With r2SCAN+rVV10, we obtain for Tl2ZnFe(CN)6 (Fm-3m) an atomic volume of 16.8 Å³ per atom.

With PET-OMat-S (machine-learned potential), we obtain for GaAl2P2As (Cm) a formation energy from the elements of -0.51 eV per atom.